DFT results

r2SCAN+rVV10 predicts that HgCl [P21/c] has a unit cell volume (16 atoms) of 420.0 Å³.

PET-MAD-S 1.6 (machine-learned potential) predicts that Sc2Zn3Si [Fmmm] has a unit cell volume (Z = 8) of 805.3 Å³.

GGA-PBEsol gives Ta4ReWCr2 [Pmm2] a volume of the conventional unit cell (Z = 1) of 122.8 Å³.

r²SCAN predicts that Bi2O2Te [I4/mmm] has a conventional cell volume (Z = 2) of 203.5 Å³ and a volume per atom of 20.35 Å³.